crystal & symmetry & case & theory & κL along a [W/m·K] & lattice thermal conductivity along [010] [W/m·K] & κL along c [W/m·K] \\
\hline
Zn3MnS4 & P3m1 & at 300 K & DFT (r2SCAN) & 23 & 23 & 19 \\